Crystal  Space group  Method  Result
strontium dialuminate (SrAl$_{4}$O$_{7}$)  C2/c, monoclinic  r2SCAN meta-GGA  elastic constant C$_{44}$ 61.3 GPa; elastic constant C$_{55}$ 49.9 GPa; elastic constant C$_{66}$ 32.6 GPa; elastic constant C$_{15}$ 7.8 GPa; elastic constant C$_{25}$ 5.2 GPa; elastic constant C$_{35}$ -5.8 GPa
La$_{4}$AuPS$_{2}$  P2/m, monoclinic  r2SCAN+rVV10  elastic constant C$_{46}$ 15.3 GPa
Y$_{3}$Au$_{4}$Al$_{4}$  Immm, orthorhombic  r2SCAN meta-GGA  elastic constant C$_{11}$ 180 GPa; elastic constant C$_{12}$ 95.7 GPa; elastic constant C$_{13}$ 66.4 GPa; elastic constant C$_{22}$ 146 GPa; elastic constant C$_{23}$ 64.3 GPa; elastic constant C$_{33}$ 187 GPa
Zr$_{3}$ZnN  Pm-3m, cubic  r2SCAN meta-GGA  elastic constant C$_{11}$ 276 GPa; elastic constant C$_{12}$ 86.6 GPa; elastic constant C$_{44}$ 65.8 GPa
Fe$_{3}$W(PO$_{4}$)$_{6}$  R3, rhombohedral  r2SCAN+U  elastic constant C$_{15}$ 3.9 GPa
ScPd$_{6}$Zn$_{5}$  Cmmm, orthorhombic  r2SCAN meta-GGA  elastic constant C$_{11}$ 205 GPa; elastic constant C$_{12}$ 124 GPa; elastic constant C$_{13}$ 132 GPa; elastic constant C$_{22}$ 206 GPa; elastic constant C$_{23}$ 131 GPa; elastic constant C$_{33}$ 182 GPa
Y2Te4SO14  P-1  r2SCAN meta-GGA  elastic constant C$_{45}$ -1.1 GPa; elastic constant C$_{46}$ 1.9 GPa; elastic constant C$_{56}$ -0.3 GPa
Sr$_{2}$Pt$_{3}$AuZn$_{4}$  P-4m2, tetragonal  r2SCAN meta-GGA  elastic constant C$_{11}$ 127 GPa; elastic constant C$_{12}$ 51.0 GPa; elastic constant C$_{13}$ 92.7 GPa; elastic constant C$_{33}$ 125 GPa; elastic constant C$_{44}$ 26.1 GPa; elastic constant C$_{66}$ 5.3 GPa
Y$_{2}$ScTe$_{3}$  Immm, orthorhombic  r2SCAN+rVV10  elastic constant C$_{44}$ 12.7 GPa; elastic constant C$_{55}$ 75.9 GPa; elastic constant C$_{66}$ 13.1 GPa
La$_{5}$AgS$_{8}$  I-4, tetragonal  r2SCAN meta-GGA  elastic constant C$_{16}$ -8.5 GPa
rhombohedral C60 polymer (carbon)  R-3m, rhombohedral  r2SCAN+rVV10  elastic constant C$_{11}$ 267 GPa; elastic constant C$_{12}$ 8.7 GPa; elastic constant C$_{13}$ 17.7 GPa; elastic constant C$_{33}$ 42.4 GPa; elastic constant C$_{44}$ 8.2 GPa; elastic constant C$_{14}$ 1.7 GPa
ScZr2In  I4/mmm  r2SCAN meta-GGA  elastic constant C$_{11}$ 130 GPa; elastic constant C$_{12}$ 75.8 GPa; elastic constant C$_{13}$ 61.0 GPa; elastic constant C$_{33}$ 131 GPa; elastic constant C$_{44}$ 64.9 GPa; elastic constant C$_{66}$ 47.4 GPa